Simulation summary

Co3 Ga2 Ge1 [Cmmm]; r²SCAN; mean vibrational wavenumber of the Co sublattice 176 cm⁻¹; mean vibrational wavenumber of the Ga sublattice 184 cm⁻¹; mean vibrational wavenumber of the Ge sublattice 189 cm⁻¹
Pd1 Pt3 Zr4 [Pm]; r²SCAN; elastic shear modulus 46.4 GPa; Young's modulus 128 GPa; Poisson's coefficient ν 0.37; ρ 11.5 g cm⁻³; incompressibility K 167 GPa; universal anisotropy factor AU 0.87
Ac1 La2 Rb3 Te6 [C2/m]; r2SCAN+rVV10 shifted to the HSE06 gap; refractive index at 589 nm normal to the ab plane 2.48; refractive index along the b axis at 589 nm 2.70; na(589 nm) 2.70
MgZn3Te4 [P-43m]; GGA-PBEsol; lowest ω_opt(Γ) (< 0 if imaginary) 44.01 cm⁻¹; average high-frequency dielectric constant 8.125; long-wavelength index of refraction (isotropic average) 2.850; birefringence Δn (ne − no) 0.000
ordered Ba0.8Sr0.2Te [R-3m], uniaxially strained by +2.4% along [0001]; MS-PBEl; calculated band gap 2.04 eV
P1 Te1 Ti1 [Immm], cell parameters taken from TiPSe; r²SCAN; lowest ω_opt(Γ) (< 0 if imaginary) 139.8 cm⁻¹
LiTaO3 (lithium tantalate) [P2_13], CB electrons; r2SCAN+SOC; 300 K Seebeck coefficient when doped to 1e+18 carriers per cubic centimeter -708 μV K⁻¹; 300 K Seebeck coefficient when doped to 1e+19 carriers per cubic centimeter -510 μV K⁻¹; 300 K Seebeck coefficient when doped to 1e+20 carriers per cubic centimeter -313 μV K⁻¹; 300 K Seebeck coefficient when doped to 1e+21 carriers per cubic centimeter -133 μV K⁻¹
Cu2 S2 Si1 Te1 [Imm2], under 4 GPa; PET-OMat-S+D3(BJ) (machine-learned potential); volume 18.7 Å³/atom
Ca12Cu5In [Immm]; r²SCAN; average volume of calcium atoms by Bader partitioning 19.1 Å³; average volume of copper atoms by Bader partitioning 40.2 Å³; average volume of indium atoms by Bader partitioning 67.9 Å³
AlTi3N4 [Pm-3m], dilute Cu solute; r²SCAN (remark: it replaces Al; with a chemical potential of -2.23 eV for the replaced atom); E_sol relative to the pure solute element -1.29 eV
Pt3 Sb4 Zr3 [I-43d]; HSE; calculated band gap 1.10 eV
N6 Nb1 Ti1 Zr4 [P3m1]; GGA-PBEsol; ΔEf -1.79 eV atom⁻¹